| Formula | Symmetry | Functional | Result |
|---|---|---|---|
| Ti7NiSi8 | Pm, #6 | r2SCAN | volume of the conventional unit cell (16 atoms) 231.0 Å³ |
| Nb2C | Pnnm | MACE-MPA-0 (machine-learned potential) | unit cell volume (6 atoms) 84.17 Å³; volume per atom 14.03 Å³ |
| NaCl-type copper iodide | - | GFN1-xTB (tight binding) | volume of the unit cell (8 atoms) 194.3 Å³; volume per atom 24.29 Å³ |
| TaIrAl | I4mm | r2SCAN+D3(BJ) | unit cell volume (Z = 2) 89.95 Å³ |
| auric oxide (Au2O3) | Fdd2, #43 | PBE | unit cell volume (Z = 8) 556.2 Å³ |
| CrB-type yttrium monosilicide | Cmcm, #63 | BLYP | unit cell volume (Z = 4) 180.6 Å³ |
| YInGaAlP4 | Pm | LDA | cell volume V 186.2 Å³; number of formula units Z 1; volume per atom 23.27 Å³ |
| Hf2AgPdCu2 | I4/mmm | HSE06 | unit cell volume (24 atoms) 395.9 Å³ |
| Ti6Ru6AsP5 | P-62m, #189 | r2SCAN | volume of the conventional unit cell 250.0 Å³; number of formula units Z 1 |
| Zr2TiN3 | Immm, #71 | HSE06 | volume of the conventional unit cell 133.1 Å³; number of atoms in the cell 12 |
| CsScPb | P4/nmm, #129 | r2SCAN | volume of the unit cell (Z = 2) 241.6 Å³; volume per atom 40.27 Å³ |
| Na2Ba2BiSb | P-6m2 | r2SCAN+rVV10 | unit cell volume (Z = 1) 211.4 Å³ |